DFT results

r2SCAN+rVV10 gives telluronevskite (Bi3TeSe2) [P-3m1] a DOS at the Fermi level of 0.049 per eV per atom.
DFT-r2SCAN predicts that Sc4Ag3In2 intermetallic [C2/m, monoclinic] has a real permittivity ε′ at 633 nm of -0.30 and an absorptive part ε_2 of the complex permittivity for 633 nm light of 18.
DFT-r2SCAN gives La9InGe3S21 [R3, rhombohedral] a conduction-band effective mass of 1.10 m₀.
PBE0 predicts that trigonal Li2ZrF6 has a computed E_gap of 9.94 eV.